Computed values

| Formula | Symmetry | Method | Result |
|---|---|---|---|
| rhombohedral Ba₂AgO₂F | R3̄m | r²SCAN | energy above the ground-state hull 50 meV/atom; atomisation energy per atom 4.73 eV per atom; mass density 5.32 g/cc |
| monoclinic Ba₂Cu(BO₃)₂ | C2/m | r2SCAN+U | energy above the ground-state hull 7 meV/atom; mass density 5.05 g/cc |
| monoclinic RbTl₃U₂Te₆ | C2/m | r2SCAN+rVV10 | energy above the ground-state hull 45 meV/atom; atomisation energy per atom 3.69 eV per atom; mass density 7.24 g/cc; spin-orbit-corrected formation energy per atom -0.751 eV per atom |
| trigonal Rb₃LiZn₂F₈ | P3̄m1 | r²SCAN | energy above the ground-state hull 83 meV/atom; atomisation energy per atom 3.79 eV per atom; mass density 3.99 g/cc |